r²SCAN predicts that YCrAl5 in P4/mmm has a shortest Cr–Al bond length of 2.56 Å, a shortest Al–Al distance of 2.76 Å and a shortest Y–Al bond length of 3.01 Å.

r²SCAN gives Sr₃CaZn in C2/m, No. 12 a shortest Zn–Zn distance of 2.54 Å, a shortest Sr–Zn bond length of 3.25 Å, a shortest Ca–Ca distance of 3.95 Å and a shortest Sr–Ca bond length of 4.05 Å.

r²SCAN+rVV10 gives TlErS₂ in R3̄m, No. 166 a shortest Er–S bond length of 2.71 Å and a shortest Tl–S bond length of 3.20 Å.

r²SCAN gives Ca₄Pt₄Si₃ in C2/c, No. 15 a shortest Pt–Si bond length of 2.41 Å and a shortest Ca–Pt bond length of 2.91 Å.